We ran r2SCAN meta-GGA on Sc5Pt2As (space group I4/mcm) and found that its hyperbolic window width is 0.00 eV and its absorptive part ε_2 of the interband dielectric function averaged from 800 to 2500 nm is 39. We ran r2SCAN meta-GGA on La2Pt3Al4Sn (space group P-4m2) and found that its hyperbolic window width is 0.00 eV and its absorptive part ε_2 of the interband dielectric function averaged from 800 to 2500 nm is 34. We ran r2SCAN meta-GGA on La5RhZn4 (space group P4/mmm) and found that its hyperbolic window width is 0.00 eV and its absorptive part ε_2 of the interband dielectric function averaged from 800 to 2500 nm is 40. We ran r2SCAN meta-GGA on Y2Au6Si3 (space group P-62m) and found that its hyperbolic window width is 0.00 eV and its absorptive part ε_2 of the interband dielectric function averaged from 800 to 2500 nm is 44.